Formula & Symmetry & Functional & Result \\
\hline
GaAl4Sb5 & Imm2, no. 44 & r2SCAN+rVV10 shifted to the HSE06 gap & refractive index along the a axis at 589 nm 3.89; refractive index for 589 nm light polarised parallel to the b-axis 3.85; c-axis refractive index at 589 nm 3.86 \\
Ba2AlTaS6 & R-3m, no. 166 & r2SCAN shifted to the HSE06 gap & no(589 nm) 3.65; c-axis refractive index at 589 nm 4.16 \\
V(OH)F & P2_12_12_1, no. 19 & r2SCAN+U shifted to the HSE06 gap & refractive index along the a axis at 589 nm 1.71; refractive index for 589 nm light polarised parallel to the b-axis 1.71; c-axis refractive index at 589 nm 1.73 \\
Li3OsO4 & P2/c, no. 13 & r2SCAN shifted to the HSE06 gap & index of refraction at 589 nm approximately perpendicular to the bc-plane 2.21; refractive index for 589 nm light polarised parallel to the b-axis 2.36; principal refractive index at 589 nm (axis inclined 6° to c) 2.44 \\
KLiFeCl5 & C2/c & r2SCAN+U+rVV10 shifted to the HSE06 gap & RI at 589 nm (vibration direction 13° from a) 1.79; refractive index for 589 nm light polarised parallel to the b-axis 1.82; principal refractive index at 589 nm (axis inclined 33° to c) 1.86 \\
LaPaSe4 & P4/mmm & r2SCAN+rVV10 shifted to the HSE06 gap & no(589 nm) 3.95; c-axis refractive index at 589 nm 3.88 \\
SrCaLaBiO6 & P-4n2, no. 118 & r2SCAN shifted to the HSE06 gap & no(589 nm) 2.02; c-axis refractive index at 589 nm 2.08 \\
AgPtSbS3 & P2_12_12_1, no. 19 & r2SCAN shifted to the HSE06 gap & refractive index along the a axis at 589 nm 3.67; refractive index for 589 nm light polarised parallel to the b-axis 4.02; c-axis refractive index at 589 nm 4.50 \\